HSE gives Sr2ZrTiO6 in Fm-3m a calculated energy band gap of 3.99 eV. r²SCAN gives CFe<sub>2</sub>Ti<sub>2</sub> in No. 227 a V/N of 12.3 Å3/atom. SevenNet-0 (machine-learned potential) gives MgO<sub>4</sub>Te in No. 82 a lowest Γ-point phonon frequency excluding acoustic modes (imaginary reported as negative) of 91.69 cm-1. vdW-DF-cx gives NbWMo4 in Cmmm a V/N of 15.8 Å3/atom. r²SCAN predicts that AuBa<sub>3</sub>Ge<sub>2</sub>In<sub>3</sub> in No. 189 has a V/N of 29.3 Å3/atom. r²SCAN predicts that Ga<sub>8</sub>InZn<sub>6</sub> in No. 148 has a shortest Zn–Ga distance of 2.61 Å and a shortest In–Ga distance of 2.93 Å. r²SCAN gives CoGe<sub>2</sub>NiSr in No. 119 a principal component of the electric field gradient at the strontium site of -2.80 ×10²¹ V/m², an asymmetry parameter η of the Sr EFG tensor of 0.01, an unsigned quadrupole coupling constant (QCC) of Sr of 20.7 MHz, a position of the highest-frequency peak in the strontium NQR spectrum of 3.44 MHz, a principal component of the electric field gradient at the cobalt site of -1.93 ×10²¹ V/m² and an asymmetry parameter η of the Co EFG tensor of 0.05. r²SCAN+U predicts that FeIrO<sub>6</sub>Sr in No. 149 has a compression modulus of 99 GPa. HSEsol gives HgMg<sub>15</sub>S<sub>8</sub>Te<sub>8</sub> in No. 5 a V/N of 27.2 Å3/atom. the study of a defect (r²SCAN, along one configuration coordinate) predicts that substitutional magnesium on the silicon site (Mg<sub>Si</sub>) in alpha-trisilicon tetranitride has a FWHM of the defect emission band at 300 K of 0.67 eV and a Huang–Rhys parameter S of the defect center of 8.7. GGA-PBEsol predicts that Ag<sub>8</sub>BeCa<sub>3</sub>O<sub>48</sub>V<sub>16</sub> in No. 1 has a V/N of 13.7 Å3/atom. r²SCAN predicts that Fe<sub>6</sub>GaMn in No. 187 has a V/N of 12.1 Å3/atom. r²SCAN predicts that ThVO4F in C2/m has a V/N of 16.5 Å3/atom. HSE gives an oxygen interstitial (O<sub>i</sub>) in a-Ga<sub>0.4</sub>O<sub>0.6</sub> (remark: this method missed its lab check; a learned potential made the glass) a standard deviation of the site distribution of vertical levels for the +1 to 0 transition, referenced to the valence band top of 0.61 eV and a standard deviation of the site distribution of vertical levels for the -2 to -1 transition, referenced to the valence band top of 0.11 eV. r²SCAN+rVV10 with HSE06 band edges predicts that a tetragonal GeO<sub>2</sub> (101)/monoclinic BiVO<sub>4</sub> (11-1) junction has a valence band offset ΔE<sub>v</sub> (positive if lower in BiVO<sub>4</sub>) of -0.933 eV and a conduction band offset ΔE<sub>c</sub> (positive if lower in BiVO<sub>4</sub>) of -0.322 eV. r²SCAN with spin–orbit coupling predicts that Hf2CoIrSb2 in Pm has a valence-band spin splitting of 0.00 meV, a valence-band spin-splitting coefficient α of 0.07 eV Å, a magnitude of the conduction-band spin splitting of 12 meV and a spin-splitting coefficient α for conduction electrons of 0.14 eV Å. r²SCAN predicts that CaNiRhP2 in I-4m2 has a net spin moment of 0.00 μB per atom. r²SCAN+rVV10 predicts that Ag<sub>3</sub>BaS<sub>3</sub> in No. 176 has an intensity reflection coefficient at 450 nm of 15 %, an intensity reflection coefficient at 550 nm of 11 %, an intensity reflection coefficient at 633 nm of 7 % and an intensity reflection coefficient at 650 nm of 7 %. r²SCAN gives Ge<sub>2</sub>Sc<sub>3</sub> in No. 127 an interband imaginary permittivity ε″ at 3 eV of 12 and an interband imaginary permittivity ε″ at 5 eV of 11. HSE predicts that S vacancy in Zn2TeS in Cm (site 2a at 0.92 0 0.28) has a (+2/0) CTL above the VBM of 0.93 eV, a (+2/0) CTL below the CBM of 1.17 eV, a (0/−2) CTL above the VBM of 1.62 eV and a (0/−2) CTL below the CBM of 0.48 eV. r²SCAN with HSE06 band edges predicts that substitutional nitrogen on the oxygen site (N<sub>O</sub>) in alpha-lanthanum metaborate (Wyckoff position 8f (0.11, 0.11, 0.72), at the chemical potential limit most favorable to the defect) has a formation energy E<sub>f</sub> of the defect with charge 0 for a Fermi level at the top of the valence band of 2.50 eV and a formation energy E<sub>f</sub> of the defect with charge -1 for a Fermi level at the top of the valence band of 5.10 eV. r²SCAN gives Na2YMoO4(PO4) in Ibca an electron effective mass of 4.70 mₑ. r²SCAN predicts that a (100) slab of HoSe<sub>2</sub> in No. 129 (terminated by HoSe<sub>2</sub> over HoSe<sub>2</sub>) has a mean in-plane tensile surface stress of 0.7 N/m. r²SCAN gives Ba<sub>2</sub>O<sub>2</sub>Se<sub>2</sub>Sn in No. 139 a compression modulus of 55 GPa.